Calculated properties

## alpha-Na$_2$S$_2$
DFT-r2SCAN results
largest Pockels coefficient: 0.14 pm/V
largest n3r: 0.69 pm/V
largest n3r over the permittivity along the field: 0.13 pm/V

## GaAlP2S8 [P222]
r²SCAN and r²SCAN+rVV10 results
largest Pockels coefficient: 0.33 pm/V
largest n3r: 2.42 pm/V
largest n3r over the permittivity along the field: 0.40 pm/V

## orthorhombic SrGeOSe$_2$ [P2$_1$2$_1$2$_1$]
DFT-r2SCAN results
largest Pockels coefficient: 1.01 pm/V
largest n3r: 9.83 pm/V
largest n3r over the permittivity along the field: 1.03 pm/V

## NbO2F [Cc]
DFT-r2SCAN results
largest Pockels coefficient: 78.4 pm/V
largest n3r: 853 pm/V
largest n3r over the permittivity along the field: 18.4 pm/V